First-principles data

- Ga2SeS in P-6m2: vdW-DF-C09 conventional cell volume (8 atoms) 185.2 Å³
- Pb2WTeO8 in I-4: SevenNet-0 (machine-learned potential) conventional cell volume 379.3 Å³, number of atoms in the cell 24
- HgS in Pmmn: PBEsol conventional cell volume (12 atoms) 336.3 Å³
- fcc Ar: HSE06+D3 conventional cell volume (4 atoms) 170.6 Å³
- monoclinic Ni2CuAl in P2/m: EAM (force field) (remark: doubtful: it relaxed to a cell whose proportions differ from the given one's by over 8%) conventional cell volume 49.26 Å³, number of atoms in the cell 4
- tetragonal VNi2Al3 in P4/mmm: OFR2 conventional cell volume (Z = 1) 74.59 Å³
- FeCoSi in P-3m1: CHGNet 0.3.0 (machine-learned potential) conventional cell volume 65.15 Å³, number of formula units Z 2
- rhombohedral Ba2SiO3S in R-3m: PBE conventional cell volume (hexagonal axes) 954.7 Å³, number of formula units Z 6
- InGa2Al3As6 in Cm: GFN1-xTB (tight binding) conventional cell volume (24 atoms) 550.9 Å³
- rhombohedral Ni2Sn3 in R-3c: PBEsol conventional cell volume (hexagonal axes) 574.6 Å³, number of atoms in the cell 30
- SrZrSb in I4/mmm: PBEsol conventional cell volume 340.7 Å³, number of formula units Z 4
- YInN2 in P3m1: PBE conventional cell volume (4 atoms) 68.60 Å³, volume per atom 17.15 Å³